Compound	Space group	Functional	Electron DOS mass mde [m₀]	Effective density of states in the conduction band at 300 K [cm⁻³]	gap to the next-higher conduction band in the same spin channel [eV]	DOS effective mass m*_DOS (holes) [m₀]	Hole effective density of states (Nv) at 300 K [cm⁻³]	E(VB) − E(VB−1) in the spin channel of the valence-band maximum [eV]
MnHfF6	Fm-3m	r2SCAN+U	0.63	1.3e+19	0.24	42	6.9e+21	0.00